Computed values

With r2SCAN+rVV10, we obtain for the interface between rhodium(111) and orthorhombic perovskite-structured calcium titanate (001) (remark: this method failed a lab check: a work of adhesion's change between two substrates) an ideal work of separation (W_sep) of 1.24 J/m^2, a work of adhesion W_ad (at most 2γ_metal) of 1.24 J/m^2 and a Young contact angle θ_Y of 122 degrees.
With r²SCAN, we obtain for a neutral O vacancy in Na2UO4 (space group Pbam) (site 4h at 0.15 0.82 0.5, O-rich) a ΔE_f of 4.37 eV.
With r²SCAN, we obtain for Ta2Nb3Mo2 (space group C2/m) a density of states at the Fermi level of 0.91 per eV per atom.
Calculations on CaGeO3 (space group P-1) with r²SCAN yield a calculated lowest direct bandgap of 4.14 eV.
Calculations on Y2Ge2O7 (space group C2/m) (+2% biaxial strain in the (001) plane) with GGA-PBEsol (remark: without LO-TO splitting) yield a highest-frequency Γ mode without LO–TO splitting of 911 cm^-1.
Calculations on Li2TaNbO6 (space group R3) with r²SCAN yield a temperature derivative of the valence band maximum energy at room temperature without thermal expansion of 0.48 meV/K, a zero-point shift ΔE_VBM without lattice expansion of 314 meV and a VBM renormalization at room temperature without thermal expansion of 396 meV.
With r2SCAN+rVV10, we obtain for Y6CrBi2 (space group P-62m) a mean net atomic charge of Y from Bader analysis of 1.18 e, a mean net atomic charge of Cr from Bader analysis of -2.85 e and a mean net atomic charge of Bi from Bader analysis of -2.11 e.
With r²SCAN, we obtain for TaBe12 (space group I4/mmm) a Fermi-level density of states g(E_F) in the presence of SOC of 0.19 per eV per atom and a cohesive energy with SOC of 4.24 eV atom⁻¹.
Calculations on Zr3VRu4 (space group Im-3m) with HISS yield a magnetization M of 0.26 μ_B/atom.
With r²SCAN, we obtain for hexagonal Fe3Ge (calculated at 300 K) a median mean free path of heat carriers of 5.8 nm, a median heat-carrier speed of 2.3 km/s and a κ-weighted median phonon relaxation time of 2.5 ps.
Calculations on Sn3Ge3Se2Te4 (space group Cm) with r2SCAN+rVV10 yield a V/N of 28.2 Å³ per atom.
Calculations on Cu2MnSiS4 (space group I-42m) with r²SCAN yield a square root of the per-axis mean-square displacement (MSD) of Cu at 0 K of 0.053 angstrom, a square root of the per-axis mean-square displacement (MSD) of Mn at 0 K of 0.052 angstrom, a square root of the per-axis mean-square displacement (MSD) of Si at 0 K of 0.048 angstrom and a square root of the per-axis mean-square displacement (MSD) of S at 0 K of 0.050 angstrom.
With r2SCAN+U, we obtain for Rb4La3PuO8 (space group R-3m) an average volume of rubidium atoms by Bader partitioning of 25.1 Å^3, an average volume of lanthanum atoms by Bader partitioning of 19.4 Å^3, an average volume of plutonium atoms by Bader partitioning of 19.3 Å^3 and an average volume of oxygen atoms by Bader partitioning of 16.7 Å^3.
Calculations on Y5Pd2Al (space group I4/mcm) with r²SCAN yield a plasma frequency ω_p of 2.13 eV, an RMS Fermi velocity of 2.14 ×10⁵ m/s, a ρ_0λ product of 25.9 ×10⁻¹⁶ Ω m², a smallest principal plasma frequency of 2.07 eV, a largest principal value of ω_p of 2.25 eV and a product of bulk resistivity and mean free path (ρ_0λ) along the optimal axis of 24.0 ×10⁻¹⁶ Ω m².
Calculations on diamond (C) with r²SCAN yield a ΔE_f of 0.11 eV atom⁻¹. Measurements on C (Fd-3m) find a formation enthalpy of 1.9 kJ/mol (diamond).
Calculations on LiInS2 (space group R-3m) with CAM-B3LYP yield a calculated smallest valence-to-conduction band gap at the same k-point of 5.640 eV. In experiments on LiInS2 (orthorhombic, Pna21), the band gap is 3.57 eV (direct).
Calculations on Cmcm YGe3(010) on F-43m BAs(110), fit 3 with r2SCAN+rVV10 with HSE06 band edges (remark: this method failed a lab check: a barrier's change between two metals on one substrate) yield a barrier height Φ_Bn of 1.36 eV and a barrier height Φ_Bp of 0.389 eV.
Calculations on Cu2InSn (space group Amm2) with r²SCAN yield a spectral extent of optical hyperbolicity of 0.00 eV and an absorptive part ε_2 of the interband dielectric function averaged from 800 to 2500 nm of 49.
Calculations on MoW2Se3Te3 (space group P3m1) (at 1 GPa) with r2SCAN+rVV10 yield a N(E) within ~0.2 eV of E_F of 0.333 states/eV per atom.
Calculations on Zr2Pt2AlBi (space group I-42d) with r²SCAN yield an energy above hull (E_hull) of 0.0 meV/atom, a cohesion energy of 5.80 eV atom⁻¹, a mass per unit volume of 10.43 g/cm³ and a SOC-corrected formation energy of -1.006 eV atom⁻¹.
Calculations on BaSr2TiSn2O9 (space group P3m1) with G0W0+BSE yield an electron–hole binding energy of the lowest direct excitonic state of 0.876 eV and a refractive index n at 589 nm with electron-hole interaction of 2.151.
Calculations on MgTi2O5 (space group Cmcm) (calculated at 300 K) with r²SCAN yield a phonon frequency below which 50% of the heat is carried for a grain size of 100 nm of 111 cm^-1 and a phonon frequency below which 90% of the heat is carried for a grain size of 100 nm of 513 cm^-1.
Calculations on silica(001) [P4_12_12] with a niobium arsenide (001) [I4_1md] overlayer with r2SCAN+rVV10 yield a minimum interfacial distance of 2.16 angstrom.
With r2SCAN+U+rVV10, we obtain for TlCrBr2F (space group P4/mmm) a volume-normalised absorption cross-section of a small spherical particle in water over 400–700 nm of 4.1 μm²/μm³ and a volume-normalised absorption cross-section of a small spherical particle in water over 700–1350 nm of 0.62 μm²/μm³.
With r²SCAN, we obtain for AuZn2Sn (space group Cm) a principal EFG component V_zz at the Sn site of 11.5 ×10²¹ V/m² and an asymmetry parameter of the electric field gradient at Sn of 0.89.
Calculations on SrMnAlIn2 (space group P4/mmm) with GGA-PBEsol (remark: not the ground state; doubtful) yield a V/N of 23.3 Å³ per atom.
Calculations on α-LaS2 with HSE yield a calculated E_gap of 1.27 eV.
Calculations on zirconium molybdate (001) [C2/c] with a copper niobium selenide (110) [P-43m] overlayer with r2SCAN+rVV10 yield a minimum interfacial distance of 1.89 angstrom.
Calculations on Ca3C3Br2 (space group Cmcm) with r²SCAN yield an average volume of calcium atoms by Bader partitioning of 13.6 Å^3, an average volume of carbon atoms by Bader partitioning of 17.4 Å^3 and an average volume of bromine atoms by Bader partitioning of 33.1 Å^3.
With r²SCAN, we obtain for Nb5Rh6Cu (space group Immm) a real part of the dielectric function at 633 nm of -0.91 and an imaginary part of the dielectric function at 633 nm of 33.
With r2SCAN with HSE06 band edges, we obtain for a S atom occupying an O lattice site in Sc2(SeO3)3 (space group P6_3/m) (Wyckoff 12i, x = 0.17, y = 0.75, z = 0.58, growth conditions giving the defect its lowest formation energy) (remark: further charges may be stable) a defect formation energy of the +1 charge state for E_F at the valence band edge of 2.37 eV, a defect formation energy of the 0 charge state for E_F at the valence band edge of 3.74 eV, a defect formation energy of the -1 charge state for E_F at the valence band edge of 8.61 eV and a defect formation energy of the -2 charge state for E_F at the valence band edge of 12.16 eV.
Calculations on electrons in Be2PN3 (space group Cmc2_1) with HSE06 + SOC yield a Seebeck coefficient S at T = 900 K and doping concentration 1e+18 cm⁻³ of -612 μV/K, a Seebeck coefficient S at T = 900 K and doping concentration 1e+19 cm⁻³ of -416 μV/K, a Seebeck coefficient S at T = 900 K and doping concentration 1e+20 cm⁻³ of -242 μV/K and a Seebeck coefficient S at T = 900 K and doping concentration 1e+21 cm⁻³ of -138 μV/K.